Computed values

Crystal & Space group & Theory & Result \\
\hline
Dy3Mn2Si3 & Cmcm & r2SCAN meta-GGA & unit cell volume 626.9 Å³; number of atoms in the cell 32; volume per atom 19.59 Å³ \\
CoMn2O3 & P-3m1 & DFT (PBE) & unit-cell volume (Z = 1) 62.57 Å³ \\
NaLiBi2O6 & R3 & DFT (PBEsol) & unit-cell volume (hexagonal axes) 378.9 Å³; number of formula units Z 3; volume per atom 12.63 Å³ \\
La4IrZn3 & P4/mmm & r2SCAN meta-GGA & unit cell volume 203.4 Å³; number of formula units Z 1 \\
ZnLi2SiSe4 & I-42m & r²SCAN+rVV10 & unit cell volume (Z = 2) 352.8 Å³; volume per atom 22.05 Å³ \\
CdS & P6_222 & HSE06+D3 & cell volume 129.8 Å³; number of formula units Z 3; volume per atom 21.63 Å³ \\
In2ZrSi & I4/mmm & PET-OMat-S (machine-learned potential) & unit cell volume 166.0 Å³; number of atoms in the cell 8 \\
OsCo2Na5O8 & C2/m & r2SCAN meta-GGA & cell volume V (32 atoms) 329.3 Å³; volume per atom 10.29 Å³ \\
Al2BP2As & I-4m2 & r2SCAN meta-GGA & unit-cell volume (Z = 2) 216.9 Å³; volume per atom 18.07 Å³ \\
TiCaNP & R3m & PET-OMAD-S (machine-learned potential) & unit cell volume (hexagonal axes) 173.3 Å³; number of atoms in the cell 12 \\
MgSc2O4 & Cmcm & r2SCAN meta-GGA & unit-cell volume 305.2 Å³; number of atoms in the cell 28; volume per atom 10.90 Å³ \\
Ga2TlN3 & Cmc2_1 & r2SCAN meta-GGA & volume of the conventional unit cell 314.4 Å³; number of formula units Z 4 \\
In3Al & Pm-3m & DFT (PBE) & cell volume V 100.3 Å³; number of formula units Z 1; volume per atom 25.07 Å³ \\
SnZnS2 & Pmc2_1 & r²SCAN+rVV10 & unit cell volume (8 atoms) 203.5 Å³; volume per atom 25.44 Å³ \\
IrRu5Nb2 & Amm2 & HSE06 hybrid DFT & volume of the unit cell (Z = 2) 229.2 Å³ \\
PbNpP2O8 & R-3 & r2SCAN meta-GGA & unit-cell volume (hexagonal axes) 475.9 Å³; number of atoms in the cell 36 \\
VRu2Zn & P4/mmm & DFT (PBEsol) & unit-cell volume (4 atoms) 52.45 Å³ \\
Cu3O4 & C2/m & r²SCAN+rVV10 & unit cell volume 142.4 Å³; number of atoms in the cell 14 \\
ZnGeN2 & Pmc2_1 & r2SCAN meta-GGA & cell volume 90.56 Å³; number of atoms in the cell 8; volume per atom 11.32 Å³ \\
Nb2CrCN2 & Imm2 & DFT (PBEsol) & unit-cell volume (Z = 2) 120.3 Å³ \\
ZnCdS2 & P6_3mc & r2SCAN meta-GGA & unit cell volume 179.1 Å³; number of formula units Z 2 \\
NbAgNa2O4 & P-6m2 & MACE-MPA-0 (machine-learned potential) & cell volume V 116.3 Å³; number of atoms in the cell 8; volume per atom 14.54 Å³ \\
Nb2NiSr3O9 & P-3m1 & DFT (PBEsol) & unit cell volume 187.5 Å³; number of atoms in the cell 15 \\
AcN & Fm-3m & DFT (PBE) & unit cell volume 170.2 Å³; number of atoms in the cell 8; volume per atom 21.27 Å³ \\